First-principles data

formula	space group	case	method	remark	result
NaLi6SbO6	R-3m	-	r²SCAN shifted to the HSE06 gap	-	refractive index extrapolated to infinite wavelength 1.69; high-frequency dielectric constant ε$_{∞}$ 2.87; refractive index at a wavelength of 589 nm 1.72; optical anisotropy Δn in the long-wavelength limit 0.017; birefringence at 589 nm 0.018; Abbe no. 44
TiGe3C4	P3m1	-	GFN1-xTB (tight binding)	-	c$_{13}$ 81.41 GPa; c$_{33}$ 295.2 GPa; c$_{44}$ 59.78 GPa; Voigt-Reuss-Hill Poisson ratio ν$_{VRH}$ 0.280; aggregate compressional wave velocity V$_{P}$ 7.064 km/s; S-wave velocity of the polycrystalline material 3.902 km/s
TiHfMg$_{2}$N$_{4}$	P2/m, no. 10	holes in the valence band	r²SCAN + spin-orbit coupling	The undoped crystal's own electrons and holes change the coefficient by 10 μV/K or more up to 10¹⁸ per cm³ at 900 K, and the second set's often at heavier doping and lower temperature too. Those values hang on the gap, and on giving electrons and holes the same relaxation time. r2SCAN usually makes a gap too narrow. HSE06 gives these bands a gap of 1.54 eV	highest power factor normalised by the relaxation time at 300 K with a Seebeck coefficient of magnitude no less than 100 microvolts per K 9.4 ×10¹⁰ W/(m K² s)
CoGdSi$_{2}$	Cmcm, no. 63	(001) slab, top layer CoGdSi2, then CoGdSi2	DFT (r2SCAN)	-	surface formation energy 1.53 J/m²
AlGaNP	R3m, no. 160	-	DFT-PBEsol	-	lowest Γ-point phonon frequency excluding acoustic modes (imaginary reported as negative) 116.0 cm^-1
Rb2UO4	I4/mmm	at 300 K	DFT (r2SCAN)	-	phononic part of the thermal conductivity 3.4 W/m-K; κ$_{lat}$ without phonon-isotope scattering 3.5 W/m-K; κ$_{L}$ at 100 nm grain size 2.9 W/m-K; thermal diffusivity due to phonons 1.8 mm²/s; constant-volume heat capacity 1.89 MJ/(m³ K); anharmonic phonon line width in % of frequency (heat-capacity-weighted average) 3.2
V$_{3}$SiB$_{4}$	Pmmm, no. 47	-	DFT (r2SCAN)	-	V 3d orbital occupancy per atom 4.0; centroid of the occupied V 3d PDOS (E$_{F}$ = 0) -2.65 eV; Si 3p orbital occupancy per atom 2.7; centroid of the occupied Si 3p PDOS (E$_{F}$ = 0) -5.06 eV; B 2p orbital occupancy per atom 2.6; centroid of the occupied B 2p PDOS (E$_{F}$ = 0) -5.74 eV
tungstenite (WS$_{2}$)	P6$_{3}$/mmc, no. 194	point defect $\mathrm{Zn_{W}}$, at the defect's most favorable μ limit	r²SCAN+rVV10 with HSE06 band edges	further charges may be stable	formation energy with the Fermi level at midgap 3.84 eV
Ni$_{2}$ZrHf$_{2}$Si$_{3}$	C2/m, no. 12	point defect $\mathrm{Pd_{Ni}}$ (site 1 of 2), 1/12 substitution	DFT-PBEsol	-	density of states within about 0.4 eV of the Fermi energy 0.530 states/eV per atom
Nb$_{3}$CP	Cmcm, no. 63	-	DFT (r2SCAN)	-	stiffness coefficient c$_{11}$ 375 GPa; stiffness coefficient c$_{12}$ 162 GPa; stiffness coefficient c$_{13}$ 177 GPa; stiffness coefficient c$_{22}$ 313 GPa; stiffness coefficient c$_{23}$ 172 GPa; stiffness coefficient c$_{33}$ 432 GPa
Mg$_{2}$GeSiN$_{4}$	Pmn2$_{1}$, no. 31	point defect $\mathrm{Al_{Ge}}$	r²SCAN with HSE06 band edges	further charges may be stable	E$_{ZPL}$ (electron capture, initial charge 0) 2.93 eV; lattice reorganization energy λ (e⁻ capture, initial q = 0) 0.62 eV; average phonon energy for electron capture in charge state 0 76 meV; Huang–Rhys factor S (lower bound, electron capture, q = 0) 8.2; classical barrier for electron capture by multiphonon emission at a center of charge 0 2.15 eV; emission maximum assuming radiative electron capture by a center of charge 0 2.31 eV
Mn$_{2}$LiF$_{6}$	C2, no. 5	-	hybrid DFT (HSE06)	-	highest Mn on-site moment magnitude within atom-centered spheres 4.20 μB
Ga$_{3}$B$_{3}$As$_{4}$Bi$_{2}$	P3m1, no. 156	-	SevenNet-l3i5 (machine-learned potential)	-	ΔH$_{f}$ 0.20 eV atom⁻¹
K2VBr4Cl2	C2/m	-	r²SCAN+U+rVV10	-	hole mass along the b-axis 0.79 m_e; hole effective mass along the c axis 1.0 m_e; hole effective mass along a* 16 m_e
ZrTe$_{2}$	R-3m, no. 166	-	r²SCAN+rVV10	-	density of states within about 0.2 eV of the Fermi energy 0.215 states/eV per atom; mean Fermi speed 4.265 10⁵ m/s
GaRhHf$_{2}$	P4/mmm, no. 123	-	r²SCAN+SOC	-	density of states within about 0.2 eV of the Fermi energy 0.779 states/eV per atom; mean Fermi speed 4.121 10⁵ m/s